Calculated properties

r²SCAN gives K2ZnZr2F12·6H2O [P2_1/c] a shortest O–H distance of 0.97 angstrom, a shortest H–F distance of 1.64 angstrom, a shortest Zr–F distance of 1.98 angstrom, a shortest Zn–O distance of 2.08 angstrom and a shortest K–F distance of 2.65 angstrom.